Calculated properties

trigonal TePI (P3m1)
functional: PET-MAD-S 1.6+D3(BJ) (machine-learned potential)
lowest ω_opt(Γ) (< 0 if imaginary): 70.02 cm-1

tetragonal AuGaSiSe4 (I-4)
functional: DFT (r2SCAN)
lowest ω_opt(Γ) (< 0 if imaginary): 23.32 cm-1
relative permittivity εr (electronic contribution, averaged over directions): 7.904
long-wavelength index of refraction (isotropic average): 2.812

rhombohedral GaAl7N4P4 (R3m)
functional: PET-OMAD-S (machine-learned potential)
lowest ω_opt(Γ) (< 0 if imaginary): 43.88 cm-1

orthorhombic AgCu3Al2 (Cmmm)
functional: SevenNet-0 (machine-learned potential)
lowest ω_opt(Γ) (< 0 if imaginary): 88.77 cm-1

tetragonal Rb2CaMgBi2 (P-4m2)
functional: DFT (r2SCAN)
lowest ω_opt(Γ) (< 0 if imaginary): 51.79 cm-1

1T-titanium disulfide, +2% uniaxial strain along [11-20], other dimensions held
functional: DFT-LDA
lowest ω_opt(Γ) (< 0 if imaginary): 181.3 cm-1

rhombohedral Ga4PAsSb2 (R3m)
functional: DFT (PBEsol)
lowest ω_opt(Γ) (< 0 if imaginary): 38.15 cm-1

TiCuZnSn (Pmmm)
functional: DFT (r2SCAN)
lowest ω_opt(Γ) (< 0 if imaginary): 82.56 cm-1